Calculated properties

Crystal, Symmetry, System, Functional, Result
Y4Sc3, I4/mmm, "(101) surface, 3.4 Å film", PBEsol, surface energy per unit area 1.3 J m⁻²
AgCuCrF6, C2/c, -, r2SCAN+U, energy above the hull (EAH) 34 meV per atom; ρ_calc 4.56 g/cm³
MgAu5Ge, P4/mmm, -, r2SCAN, imaginary dielectric function ε2 (interband only) at 0.5 eV 70; imaginary dielectric function ε2 (interband only) at 0.75 eV 50; imaginary dielectric function ε2 (interband only) at 1 eV 37; imaginary dielectric function ε2 (interband only) at 1.25 eV 18; imaginary dielectric function ε2 (interband only) at 1.5 eV 13; imaginary dielectric function ε2 (interband only) at 2 eV 10
Mo3Ga(110) on top of ScRh3(110), -, -, r2SCAN+rVV10, work per unit area to separate the interface into two free surfaces 5.74 J m⁻²; shortest distance across the interface 2.51 Å; junction contact potential -0.362 eV
CsPbVBr6, C2, -, r2SCAN+U+rVV10, effective valence band density of states (300 K) 1.5e+20 per cm³; separation of the two highest valence bands in the VBM spin channel 0.35 eV; depth of the opposite-spin valence-band top below the VBM 0.38 eV
Bi2MgS4, C2/m, -, r2SCAN, bulk modulus B0 33 GPa
ScZr4Te8, R-3m, -, r2SCAN+rVV10, ΔHf -1.1 eV/atom
Ti2VC2, R-3m, -, PET-OMat-S (machine-learned potential), elastic modulus C44 71.11 GPa; isotropic Poisson ratio (VRH) 0.272; polycrystalline longitudinal sound velocity 8.104 km/s; polycrystalline shear wave velocity 4.533 km/s; θD^el 665.9 K